First-principles data

| compound | space group | theory | result |
|---|---|---|---|
| Zn6CuNi2 | #164 | r2SCAN meta-GGA | plasma frequency ωp 7.37 eV; square root of the mean-square Fermi velocity 8.56 ×10⁵ m/s; resistivity–mean free path product (ρλ) 7.96 ×10⁻¹⁶ Ω m²; lowest plasma frequency ωp 7.13 eV; largest intraband plasma frequency 7.49 eV; electrical resistivity times electron mean free path (ρ·λ) for transport along the best axis 7.83 ×10⁻¹⁶ Ω m² |
| Mn5CoS8 | #216 | r2SCAN meta-GGA | plasma frequency ωp 1.71 eV; square root of the mean-square Fermi velocity 2.23 ×10⁵ m/s; resistivity–mean free path product (ρλ) 42.4 ×10⁻¹⁶ Ω m²; charge-current spin polarization Pj 100 % |
| Cr4AcSe8 | #166 | r²SCAN+rVV10 | plasma frequency ωp 1.13 eV; square root of the mean-square Fermi velocity 2.00 ×10⁵ m/s; resistivity–mean free path product (ρλ) 82.2 ×10⁻¹⁶ Ω m²; lowest plasma frequency ωp 0.37 eV; largest intraband plasma frequency 1.36 eV; electrical resistivity times electron mean free path (ρ·λ) for transport along the best axis 56.9 ×10⁻¹⁶ Ω m² |
| BiAgPd4 | #12 | r2SCAN meta-GGA | plasma frequency ωp 5.11 eV; square root of the mean-square Fermi velocity 6.59 ×10⁵ m/s; resistivity–mean free path product (ρλ) 13.1 ×10⁻¹⁶ Ω m²; lowest plasma frequency ωp 4.45 eV; largest intraband plasma frequency 5.63 eV; electrical resistivity times electron mean free path (ρ·λ) for transport along the best axis 10.9 ×10⁻¹⁶ Ω m² |
| InLi2 | #63 | r2SCAN meta-GGA | plasma frequency ωp 5.36 eV; square root of the mean-square Fermi velocity 8.94 ×10⁵ m/s; resistivity–mean free path product (ρλ) 16.1 ×10⁻¹⁶ Ω m²; lowest plasma frequency ωp 4.26 eV; largest intraband plasma frequency 6.18 eV; electrical resistivity times electron mean free path (ρ·λ) for transport along the best axis 12.3 ×10⁻¹⁶ Ω m² |
| Ba6P2SBr2 | #12 | r²SCAN+rVV10 | plasma frequency ωp 1.73 eV; square root of the mean-square Fermi velocity 3.22 ×10⁵ m/s; resistivity–mean free path product (ρλ) 55.2 ×10⁻¹⁶ Ω m²; lowest plasma frequency ωp 1.51 eV; largest intraband plasma frequency 1.96 eV; electrical resistivity times electron mean free path (ρ·λ) for transport along the best axis 42.9 ×10⁻¹⁶ Ω m² |
| SnIn4Sr5 | #123 | r2SCAN meta-GGA | plasma frequency ωp 4.88 eV; square root of the mean-square Fermi velocity 7.90 ×10⁵ m/s; resistivity–mean free path product (ρλ) 17.0 ×10⁻¹⁶ Ω m²; lowest plasma frequency ωp 3.80 eV; largest intraband plasma frequency 5.34 eV; electrical resistivity times electron mean free path (ρ·λ) for transport along the best axis 14.5 ×10⁻¹⁶ Ω m² |
| Th3Ga2 | P4/mbm | r2SCAN meta-GGA | plasma frequency ωp 2.96 eV; square root of the mean-square Fermi velocity 3.04 ×10⁵ m/s; resistivity–mean free path product (ρλ) 18.6 ×10⁻¹⁶ Ω m²; lowest plasma frequency ωp 2.95 eV; largest intraband plasma frequency 2.98 eV; electrical resistivity times electron mean free path (ρ·λ) for transport along the best axis 18.5 ×10⁻¹⁶ Ω m² |
| NiCoSi | #62 | r2SCAN meta-GGA | plasma frequency ωp 3.25 eV; square root of the mean-square Fermi velocity 3.11 ×10⁵ m/s; resistivity–mean free path product (ρλ) 16.1 ×10⁻¹⁶ Ω m²; lowest plasma frequency ωp 2.88 eV; largest intraband plasma frequency 3.43 eV; electrical resistivity times electron mean free path (ρ·λ) for transport along the best axis 13.8 ×10⁻¹⁶ Ω m² |
| InTiCo2 | #123 | r2SCAN meta-GGA | plasma frequency ωp 3.50 eV; square root of the mean-square Fermi velocity 3.68 ×10⁵ m/s; resistivity–mean free path product (ρλ) 16.5 ×10⁻¹⁶ Ω m²; lowest plasma frequency ωp 2.24 eV; largest intraband plasma frequency 3.98 eV; electrical resistivity times electron mean free path (ρ·λ) for transport along the best axis 13.0 ×10⁻¹⁶ Ω m² |
| BiGa | #225 | r²SCAN+rVV10 | plasma frequency ωp 9.90 eV; square root of the mean-square Fermi velocity 13.5 ×10⁵ m/s; resistivity–mean free path product (ρλ) 7.01 ×10⁻¹⁶ Ω m² |
| Tl2ThPuSe4 | P2/m | r²SCAN+rVV10 | plasma frequency ωp 0.56 eV; square root of the mean-square Fermi velocity 1.30 ×10⁵ m/s; resistivity–mean free path product (ρλ) 252 ×10⁻¹⁶ Ω m²; lowest plasma frequency ωp 0.04 eV; largest intraband plasma frequency 0.81 eV; electrical resistivity times electron mean free path (ρ·λ) for transport along the best axis 121 ×10⁻¹⁶ Ω m² |
| CuLaSiN | #129 | r2SCAN meta-GGA | plasma frequency ωp 4.35 eV; square root of the mean-square Fermi velocity 7.21 ×10⁵ m/s; resistivity–mean free path product (ρλ) 20.6 ×10⁻¹⁶ Ω m²; lowest plasma frequency ωp 2.33 eV; largest intraband plasma frequency 5.07 eV; electrical resistivity times electron mean free path (ρ·λ) for transport along the best axis 16.2 ×10⁻¹⁶ Ω m² |
| AlZn5Sr2 | #63 | r2SCAN meta-GGA | plasma frequency ωp 3.57 eV; square root of the mean-square Fermi velocity 4.39 ×10⁵ m/s; resistivity–mean free path product (ρλ) 18.3 ×10⁻¹⁶ Ω m²; lowest plasma frequency ωp 2.80 eV; largest intraband plasma frequency 4.13 eV; electrical resistivity times electron mean free path (ρ·λ) for transport along the best axis 14.0 ×10⁻¹⁶ Ω m² |
| InIr2La2 | #71 | r2SCAN meta-GGA | plasma frequency ωp 3.27 eV; square root of the mean-square Fermi velocity 3.71 ×10⁵ m/s; resistivity–mean free path product (ρλ) 18.4 ×10⁻¹⁶ Ω m²; lowest plasma frequency ωp 2.55 eV; largest intraband plasma frequency 4.22 eV; electrical resistivity times electron mean free path (ρ·λ) for transport along the best axis 11.7 ×10⁻¹⁶ Ω m² |
| Ni3Ta4Te16 | #12 | r²SCAN+rVV10 | plasma frequency ωp 1.80 eV; square root of the mean-square Fermi velocity 3.94 ×10⁵ m/s; resistivity–mean free path product (ρλ) 66.0 ×10⁻¹⁶ Ω m²; lowest plasma frequency ωp 0.51 eV; largest intraband plasma frequency 2.96 eV; electrical resistivity times electron mean free path (ρ·λ) for transport along the best axis 26.1 ×10⁻¹⁶ Ω m² |